Simulation summary

CsHgIrF6 in No. 149 by r²SCAN => energy of formation -1.94 eV/atom